Simulation summary

* NiWB amorphous alloy (atomic ratio Ni:W:B = 63:20:17): DFT (r2SCAN) (remark: a learned potential made the glass) harmonic specific heat at 100 K 0.163 kJ/(kg K), harmonic specific heat at 150 K 0.220 kJ/(kg K), harmonic specific heat at 200 K 0.254 kJ/(kg K), harmonic specific heat at 250 K 0.275 kJ/(kg K), harmonic specific heat at 300 K 0.289 kJ/(kg K), harmonic specific heat at 400 K 0.305 kJ/(kg K)
* a-Hf23.8Mg6.6Al6.2O63.4: r2SCAN+rVV10 (remark: a learned potential made the glass) harmonic specific heat at 500 K 0.394 kJ/(kg K), harmonic specific heat at 600 K 0.408 kJ/(kg K)
* a-GeSbSe (atomic ratio Ge:Sb:Se = 7:12:81): r2SCAN+rVV10 (remark: a learned potential made the glass) harmonic specific heat at 100 K 0.217 kJ/(kg K), harmonic specific heat at 150 K 0.253 kJ/(kg K), harmonic specific heat at 200 K 0.270 kJ/(kg K), harmonic specific heat at 250 K 0.279 kJ/(kg K), harmonic specific heat at 300 K 0.285 kJ/(kg K), harmonic specific heat at 400 K 0.290 kJ/(kg K)
* a-GeTeSe (atomic ratio Ge:Te:Se = 19:47:34): r2SCAN+rVV10 (remark: a learned potential made the glass) harmonic specific heat at 500 K 0.244 kJ/(kg K), harmonic specific heat at 600 K 0.245 kJ/(kg K)
* a-SiC:H (32 at.% Si, 57 at.% C and 11 at.% H, ρ = 2.362 g/cm³): r2SCAN+rVV10 (remark: a learned potential made the glass) harmonic specific heat at 500 K 1.12 kJ/(kg K), harmonic specific heat at 600 K 1.21 kJ/(kg K)
* a-Hf18.6Al14.5Si4.1O54.7N8.2: r2SCAN+rVV10 (remark: a learned potential made the glass) harmonic specific heat at 500 K 0.445 kJ/(kg K), harmonic specific heat at 600 K 0.465 kJ/(kg K)
* a-Zr17.5La10.5Hf7O64.9: r2SCAN+rVV10 (remark: a learned potential made the glass) harmonic specific heat at 500 K 0.423 kJ/(kg K), harmonic specific heat at 600 K 0.435 kJ/(kg K)
* a-SiCN:H (64 at.% Si, 20 at.% C, 8 at.% N and 8 at.% H, ρ = 2.580 g/cm³): r2SCAN+rVV10 (remark: a learned potential made the glass) harmonic specific heat at 500 K 0.951 kJ/(kg K), harmonic specific heat at 600 K 1.00 kJ/(kg K)
* a-Ta16.5Ti11Hf3.1O69.4: r2SCAN+rVV10 (remark: a learned potential made the glass) harmonic specific heat at 500 K 0.423 kJ/(kg K), harmonic specific heat at 600 K 0.439 kJ/(kg K)
* a-Ta12.6Ga12.3Ti8.3O66.7: r2SCAN+rVV10 (remark: a learned potential made the glass) harmonic specific heat at 500 K 0.474 kJ/(kg K), harmonic specific heat at 600 K 0.492 kJ/(kg K)
* a-Al21.6P8.9Si5O64.5: r2SCAN+rVV10 (remark: a learned potential made the glass) harmonic specific heat at 100 K 0.251 kJ/(kg K), harmonic specific heat at 150 K 0.409 kJ/(kg K), harmonic specific heat at 200 K 0.546 kJ/(kg K), harmonic specific heat at 250 K 0.660 kJ/(kg K), harmonic specific heat at 300 K 0.754 kJ/(kg K), harmonic specific heat at 400 K 0.892 kJ/(kg K)
* a-Ti28.6Pb7.1O64.3: r2SCAN+rVV10 (remark: a learned potential made the glass) harmonic specific heat at 100 K 0.197 kJ/(kg K), harmonic specific heat at 150 K 0.299 kJ/(kg K), harmonic specific heat at 200 K 0.379 kJ/(kg K), harmonic specific heat at 250 K 0.439 kJ/(kg K), harmonic specific heat at 300 K 0.483 kJ/(kg K), harmonic specific heat at 400 K 0.540 kJ/(kg K)
* a-In13.9Sn13.9Mg11.9O60.4: r2SCAN+rVV10 (remark: a learned potential made the glass) harmonic specific heat at 500 K 0.499 kJ/(kg K), harmonic specific heat at 600 K 0.515 kJ/(kg K)
* CoTaSiP amorphous alloy (atomic ratio Co:Ta:Si:P = 73:12:9:6): DFT (r2SCAN) (remark: a learned potential made the glass; some cells are partly ordered) harmonic specific heat at 100 K 0.192 kJ/(kg K), harmonic specific heat at 150 K 0.259 kJ/(kg K), harmonic specific heat at 200 K 0.295 kJ/(kg K), harmonic specific heat at 250 K 0.315 kJ/(kg K), harmonic specific heat at 300 K 0.328 kJ/(kg K), harmonic specific heat at 400 K 0.341 kJ/(kg K)
* a-In14.7Al11.2Sn6.6Ga6.2O61.3: r2SCAN+rVV10 (remark: a learned potential made the glass) harmonic specific heat at 500 K 0.526 kJ/(kg K), harmonic specific heat at 600 K 0.545 kJ/(kg K)
* amorphous Pb50Bi30Te20 oxide: r2SCAN+rVV10 (remark: a learned potential made the glass) harmonic specific heat at 100 K 0.140 kJ/(kg K), harmonic specific heat at 150 K 0.177 kJ/(kg K), harmonic specific heat at 200 K 0.203 kJ/(kg K), harmonic specific heat at 250 K 0.221 kJ/(kg K), harmonic specific heat at 300 K 0.234 kJ/(kg K), harmonic specific heat at 400 K 0.249 kJ/(kg K)